- NbCa2N3 (#64): DFT (r2SCAN) average Bader charge of Ca 1.50 e, average Bader charge of Nb 2.20 e, average Bader charge of N -1.73 e
- In2PtY5 (#55): DFT (r2SCAN) average Bader charge of Y 1.47 e, average Bader charge of Pt -2.89 e, average Bader charge of In -2.24 e
- Sc5Ir6Sn (Immm): DFT (r2SCAN) average Bader charge of Sc 1.64 e, average Bader charge of Ir -1.49 e, average Bader charge of Sn 0.74 e
- Zn3CaSi (#74): DFT (r2SCAN) average Bader charge of Ca 1.38 e, average Bader charge of Zn -0.17 e, average Bader charge of Si -0.88 e
- V2Se3 (P21/m): DFT (r2SCAN) average Bader charge of V 1.35 e, average Bader charge of Se -0.90 e
- K2Mo2O5(SeO3)2 (Pnma): DFT (r2SCAN) average Bader charge of K 0.89 e, average Bader charge of Mo 2.82 e, average Bader charge of Se 2.10 e, average Bader charge of O -1.06 e
- URb2SCl5 (#107): r2SCAN+U average Bader charge of Rb 0.89 e, average Bader charge of U 2.38 e, average Bader charge of S -0.87 e, average Bader charge of Cl -0.66 e
- SrPdCuSb2 (P4/nmm): DFT (r2SCAN) average Bader charge of Sr 1.43 e, average Bader charge of Pd -0.58 e, average Bader charge of Cu -0.20 e, average Bader charge of Sb -0.32 e